First-principles data

| Crystal | Symmetry | Case | Theory | Result |
|---|---|---|---|---|
| tetragonal SrLa$_{2}$Se$_{4}$ | I-42d, tetragonal | at a temperature of 300 K | r2SCAN+rVV10 | third-order anharmonic force in classically sampled thermal configurations as a percent of the harmonic force 16; percent of heat-carrying phonon scattering due to four-phonon processes 7; wave-like tunneling share of κ$_{L}$ in percent 12 |
| TaB | Cmcm | at 600 K | DFT (r2SCAN) | third-order anharmonic force in classically sampled thermal configurations as a percent of the harmonic force 13; percent of heat-carrying phonon scattering due to four-phonon processes 24; wave-like tunneling share of κ$_{L}$ in percent 0.00 |
| ZnRh2Se4 | Fd-3m | at 300 K | DFT (r2SCAN) | third-order anharmonic force in classically sampled thermal configurations as a percent of the harmonic force 15; percent of heat-carrying phonon scattering due to four-phonon processes 4; wave-like tunneling share of κ$_{L}$ in percent 2 |
| monoclinic SnV$_{4}$O$_{12}$ | C2, monoclinic | at a temperature of 300 K | DFT (r2SCAN) | third-order anharmonic force in classically sampled thermal configurations as a percent of the harmonic force 15 |
| SrMg2BiSb | P3m1 | at 600 K | r2SCAN+rVV10 | third-order anharmonic force in classically sampled thermal configurations as a percent of the harmonic force 29; percent of heat-carrying phonon scattering due to four-phonon processes 16; wave-like tunneling share of κ$_{L}$ in percent 3 |
| rhombohedral Zn$_{2}$AlCr$_{3}$Se$_{8}$ | R-3m, rhombohedral | at a temperature of 300 K | DFT (r2SCAN) | third-order anharmonic force in classically sampled thermal configurations as a percent of the harmonic force 17; percent of heat-carrying phonon scattering due to four-phonon processes 5; wave-like tunneling share of κ$_{L}$ in percent 2 |
| trigonal ordered In$_{0.5}$Ga$_{0.5}$Se$_{0.5}$S$_{0.5}$ | P-3m1, trigonal | at a temperature of 600 K | r2SCAN+rVV10 | third-order anharmonic force in classically sampled thermal configurations as a percent of the harmonic force 25; percent of heat-carrying phonon scattering due to four-phonon processes 22; wave-like tunneling share of κ$_{L}$ in percent 1 |
| tetragonal Ag$_{2}$BeSnSe$_{4}$ | I-4, tetragonal | at a temperature of 300 K | r2SCAN+rVV10 | third-order anharmonic force in classically sampled thermal configurations as a percent of the harmonic force 22; percent of heat-carrying phonon scattering due to four-phonon processes 36; wave-like tunneling share of κ$_{L}$ in percent 16 |
| rhombohedral Ni$_{2}$ZrSnO$_{6}$ | R3, rhombohedral | at a temperature of 600 K | r2SCAN+U | third-order anharmonic force in classically sampled thermal configurations as a percent of the harmonic force 21; percent of heat-carrying phonon scattering due to four-phonon processes 7; wave-like tunneling share of κ$_{L}$ in percent 9 |
| trigonal lithium hexathiohypodiphosphate | P-3m1, trigonal | at a temperature of 300 K | DFT (r2SCAN) | third-order anharmonic force in classically sampled thermal configurations as a percent of the harmonic force 18; percent of heat-carrying phonon scattering due to four-phonon processes 11; wave-like tunneling share of κ$_{L}$ in percent 29 |
| AgSn4(PO4)6 | P-1 | at 300 K | DFT (r2SCAN) | third-order anharmonic force in classically sampled thermal configurations as a percent of the harmonic force 14 |
| BiCoSeO6 | P-31c | at 600 K | r2SCAN+U | third-order anharmonic force in classically sampled thermal configurations as a percent of the harmonic force 17; percent of heat-carrying phonon scattering due to four-phonon processes 14; wave-like tunneling share of κ$_{L}$ in percent 15 |
| orthorhombic Al$_{2}$SiO$_{4}$F$_{2}$ | Pnma, orthorhombic | at a temperature of 600 K | DFT (r2SCAN) | third-order anharmonic force in classically sampled thermal configurations as a percent of the harmonic force 17; percent of heat-carrying phonon scattering due to four-phonon processes 5; wave-like tunneling share of κ$_{L}$ in percent 12 |
| tetragonal MgGaAlSe$_{4}$ | I-4, tetragonal | at a temperature of 600 K | r2SCAN+rVV10 | third-order anharmonic force in classically sampled thermal configurations as a percent of the harmonic force 25; percent of heat-carrying phonon scattering due to four-phonon processes 14; wave-like tunneling share of κ$_{L}$ in percent 3 |
| double perovskite La$_{2}$MgPtO$_{6}$ | - | at a temperature of 600 K | DFT (r2SCAN) | third-order anharmonic force in classically sampled thermal configurations as a percent of the harmonic force 22; percent of heat-carrying phonon scattering due to four-phonon processes 10; wave-like tunneling share of κ$_{L}$ in percent 20 |
| monoclinic FeSn(PO$_{4}$)$_{2}$ | P2$_{1}$/m, monoclinic | at a temperature of 300 K | r2SCAN+U | third-order anharmonic force in classically sampled thermal configurations as a percent of the harmonic force 13; percent of heat-carrying phonon scattering due to four-phonon processes 8; wave-like tunneling share of κ$_{L}$ in percent 4 |
| Ba4CaSe5 | R-3m | at 600 K | r2SCAN+rVV10 | third-order anharmonic force in classically sampled thermal configurations as a percent of the harmonic force 28; percent of heat-carrying phonon scattering due to four-phonon processes 17; wave-like tunneling share of κ$_{L}$ in percent 10 |
| triclinic MnAlO$_{3}$ | P-1, triclinic | at a temperature of 600 K | r2SCAN+U | third-order anharmonic force in classically sampled thermal configurations as a percent of the harmonic force 18; percent of heat-carrying phonon scattering due to four-phonon processes 8; wave-like tunneling share of κ$_{L}$ in percent 10 |
| orthorhombic indium gallium zinc oxide | Cmcm, orthorhombic | at a temperature of 600 K | DFT (r2SCAN) | third-order anharmonic force in classically sampled thermal configurations as a percent of the harmonic force 25; percent of heat-carrying phonon scattering due to four-phonon processes 15; wave-like tunneling share of κ$_{L}$ in percent 7 |
| hexagonal CeAgGe | P6$_{3}$mc, hexagonal | at a temperature of 600 K | DFT (r2SCAN) | third-order anharmonic force in classically sampled thermal configurations as a percent of the harmonic force 26; percent of heat-carrying phonon scattering due to four-phonon processes 17; wave-like tunneling share of κ$_{L}$ in percent 8 |
| cubic La$_{3}$Cu$_{3}$Bi$_{4}$ | I-43d, cubic | at a temperature of 600 K | r2SCAN+rVV10 | third-order anharmonic force in classically sampled thermal configurations as a percent of the harmonic force 23; percent of heat-carrying phonon scattering due to four-phonon processes 8; wave-like tunneling share of κ$_{L}$ in percent 18 |
| orthorhombic CsSmZnTe$_{3}$ | Cmcm, orthorhombic | at a temperature of 300 K | r2SCAN+rVV10 | third-order anharmonic force in classically sampled thermal configurations as a percent of the harmonic force 22; percent of heat-carrying phonon scattering due to four-phonon processes 12; wave-like tunneling share of κ$_{L}$ in percent 8 |
| FeInF6 | R-3 | at 300 K | r2SCAN+U | third-order anharmonic force in classically sampled thermal configurations as a percent of the harmonic force 21; percent of heat-carrying phonon scattering due to four-phonon processes 13; wave-like tunneling share of κ$_{L}$ in percent 7 |
| monoclinic CaCr$_{2}$Se$_{4}$ | P2/m, monoclinic | at a temperature of 600 K | DFT (r2SCAN) | third-order anharmonic force in classically sampled thermal configurations as a percent of the harmonic force 24; percent of heat-carrying phonon scattering due to four-phonon processes 11; wave-like tunneling share of κ$_{L}$ in percent 6 |